When Sc3Si5 (P-62m) is calculated with DFT (r2SCAN), the E_form is -0.6 eV/atom. As measured, Sc3Si5 (AlB2 type, P6/mmm) has a formation enthalpy of -569 kJ/mol (298 K).

When Pd4AuCuSn2 (Amm2) is calculated with SOGGA, the E_form is -0.4 eV/atom.

When MgNi2Bi4 (Cmcm) is calculated with r²SCAN+rVV10, the E_form is -0.1 eV/atom.

When Ba4ZnCuO6 (C2/m) is calculated with DFT (r2SCAN), the E_form is -2.3 eV/atom.

When Ti6Ga2As (P-62m) is calculated with DFT (r2SCAN), the E_form is -0.6 eV/atom.

When MoMnGaN (P-3m1) is calculated with DFT (r2SCAN), the E_form is -0.3 eV/atom.

We ran hybrid DFT (HSE06) on NbZrCN (R3m) and found that its E_form is -1.2 eV/atom.

When Zr4PtAg (P4/mmm) is calculated with hybrid DFT (HSE06), the E_form is -0.5 eV/atom.

We ran r²SCAN+rVV10 on Ba4Ge3S9Cl2 (P63) and found that its E_form is -1.6 eV/atom.

We ran r²SCAN+rVV10 on YCuAlP (Pmmn) and found that its E_form is -1.0 eV/atom.

We ran hybrid DFT (HSE06) on LiFeGeO4 (R3) and found that its E_form is -1.9 eV/atom.

When La4ScMg3 (P4/mmm) is calculated with DFT (r2SCAN), the E_form is -0.1 eV/atom.

We ran DFT (r2SCAN) on IrAs3O9 (C2/c) and found that its E_form is -1.0 eV/atom.

When SrGe2 (R-3m) is calculated with DFT (r2SCAN), the E_form is -0.5 eV/atom.

When Th2PuP3 (Immm) is calculated with DFT (r2SCAN), the E_form is -1.7 eV/atom.

We ran vdW-DF2 on ε-Cu3Sn (Cmcm) and found that its E_form is 0.1 eV/atom. Experimentally, Cu3Sn (phase not stated) has a formation enthalpy of -30.1 kJ/mol, or -0.0781 eV/atom.

We ran r²SCAN+rVV10 on LiMg4S4Cl (I4/mmm) and found that its E_form is -1.8 eV/atom.

When RhNiSi2 (P4mm) is calculated with DFT (r2SCAN), the E_form is -0.6 eV/atom.

We ran DFT (r2SCAN) on BaCu2Ga2 (C2/c) and found that its E_form is -0.3 eV/atom.

When LaCeTaN4 (Cmcm) is calculated with DFT (r2SCAN), the E_form is -1.5 eV/atom.

When Ba2AuCuP2 (P-6m2) is calculated with hybrid DFT (HSE06), the E_form is -0.9 eV/atom.

When MgAl2O4 (Cmcm) is calculated with hybrid DFT (HSE06), the E_form is -3.0 eV/atom. Experimentally, MgAl2O4 (Fd-3m) has a formation enthalpy of -2310.4 kJ/mol (298 K).

When NdRh3B (Pm-3m) is calculated with DFT (r2SCAN), the E_form is -0.7 eV/atom.

We ran DFT (r2SCAN) on BaGaNbO5 (C2/c) and found that its E_form is -2.8 eV/atom.